Simulation summary

[r2SCAN+U] monoclinic Na2NiAlO4 (space group C2/m, monoclinic): unit cell volume = 153.3 Å³, number of formula units Z = 2, volume per atom = 9.580 Å³
[optB86b-vdW] tetragonal AgIn4AlSe8 (space group P-42m, tetragonal): unit-cell volume (Z = 1) = 390.2 Å³